Calculated properties

- Ca2MgGe2 (P4/mbm): DFT-r2SCAN magnetic moment on the calcium atom 0.04 μB, magnetic moment on the magnesium atom 0.04 μB
- FeCo3Pt4 (#51): DFT-r2SCAN magnetic moment on the iron atom 3.35 μB
- MoFe2Pt (#119): DFT-r2SCAN magnetic moment on the molybdenum atom -0.89 μB, magnetic moment on the platinum atom -0.04 μB
- Bi2CuMnO6 (#5): r²SCAN+U magnetic moment on the copper atom 0.61 μB, magnetic moment on the manganese atom 2.70 μB